According to r²SCAN, Ag2AlBTe4 (I-4) has a mean electronic relative permittivity of 8.849 and a long-wavelength refractive index (mean over directions) of 2.975.
At the r²SCAN+D3(BJ) level, InGaY2N4 (R3m) (remark: doubtful) shows a mean electronic relative permittivity of 6.849 and a long-wavelength refractive index (mean over directions) of 2.617.